Simulation summary

1. BaFeF6 (C2/m): r2SCAN+U average voltage vs. Li down to 1.5 V 3.56 V, specific capacity Q for Li at potentials ≥ 1.5 V 349 mAh/g, volume expansion on discharge to 1.5 V vs. Li metal 9 %